First-principles data

* ThCr2Si2-type As₂BaCo₂ [I4/mmm, #139]: r2SCAN meta-GGA shear modulus 42.7 GPa, E-modulus 107 GPa, Poisson ratio 0.25, volumetric mass density 6.81 g/cm^3, bulk modulus B 70.7 GPa, AU 0.55
* alpha-NaFeO2-type potassium bismuth sulfide: r2SCAN+rVV10 shear modulus 26.8 GPa, E-modulus 67.1 GPa, Poisson ratio 0.25, volumetric mass density 4.84 g/cm^3, bulk modulus B 44.9 GPa, AU 1.0